DFT results

Crystal  Space group  Theory  Total magnetic moment per atom [μB per atom]
ScIn(BO$_{3}$)$_{2}$  R$\bar{3}$  r²SCAN  0.0
Pd11Tl5  I4/mmm  r²SCAN  0.0
RbNbWO$_{6}$  Cc  r²SCAN  0.0
Na$_{3}$Cr$_{4}$F$_{12}$  R$\bar{3}$  r2SCAN+U  0.8
Ca$_{3}$Ir$_{2}$PtSn$_{3}$  P$\bar{6}$2m  r²SCAN  0.0
Tl$_{3}$CuF$_{6}$  C2/m  r²SCAN  0.0
SrP$_{3}$  C2/m  r²SCAN  0.0
La$_{2}$SiCl$_{2}$  C2/m  r2SCAN+rVV10  0.0